Calculated properties

compound	space group	case	functional	result
Hf2 Sn1 Ti3	Fmmm	-	r²SCAN	Ti-site μ$_{spin}$ magnitude (incl. SOC) 0.44 Bohr magnetons
Br2 I1 Na1	P6$_3$/mmc	Se substituting for Br (SeBr), 1 in 16	SevenNet-0 (machine-learned potential)	energy of substitution 0.78 eV
Eu1 Si2	I4$_1$/amd	-	r²SCAN	V$_{zz}$(Eu) -2.72 ×10²¹ V/m²; EFG asymmetry parameter η at the Eu site 0.01; abs(C$_Q$) for Eu 59.5 MHz; highest Eu NQR frequency 17.8 MHz; V$_{zz}$(Si) 3.16 ×10²¹ V/m²; EFG asymmetry parameter η at the Si site 0.94
Na9Sr(CN2)5(N3)	P4/mmm	-	HSE06	calculated minimum direct energy gap 4.12 eV
Ag1 S6 Sb3	C2/m	-	PET-OMAD-S (machine-learned potential)	formation enthalpy -0.17 eV per atom
F8 Sr1 Y2	P4/mmm	-	r2SCAN + SOC	spin splitting of the valence band 0.00 meV; valence-band spin-splitting constant 0.00 eV Å; spin-orbit-induced spin splitting in the conduction band 0.00 meV; k-linear conduction-band spin-splitting coefficient 0.00 eV Å
CsRbAuH3	P63/mmc	-	r²SCAN	ab-plane hole mass 1.1 mₑ; hole effective mass along the c axis 1.3 mₑ
β-Ga2O3	C2/m	interstitial O next to interstitial O	PBE0	metastable transition level ε(+2/+1) measured from the VBM 1.73 eV; metastable transition level ε(+1/0) measured from the VBM 1.72 eV
C16H11ClOSe	P-1	-	r2SCAN+rVV10	elastic tensor component C$_{24}$ 1.3 GPa; elastic tensor component C$_{25}$ 0.0 GPa; elastic tensor component C$_{26}$ -2.6 GPa; elastic tensor component C$_{34}$ 0.3 GPa; elastic tensor component C$_{35}$ 4.0 GPa; elastic tensor component C$_{36}$ 2.1 GPa
B1 N1 Ni1 Pa1	P4/nmm	-	r²SCAN	V$_{zz}$(Ni) -3.52 ×10²¹ V/m²; EFG asymmetry parameter η at the Ni site 0.00; abs(C$_Q$) for Ni 13.8 MHz; highest Ni NQR frequency 6.89 MHz; V$_{zz}$(B) -0.27 ×10²¹ V/m²; EFG asymmetry parameter η at the B site 0.00
H1 La1 S2	P2$_1$/m	-	HSE06	lowest zone-center optical phonon frequency (negative if imaginary) 70.04 cm-1
RhBr3	C2/m	-	r2SCAN+rVV10	mean phonon frequency ⟨ω⟩ for Rh atoms 197 cm-1; mean phonon frequency ⟨ω⟩ for Br atoms 138 cm-1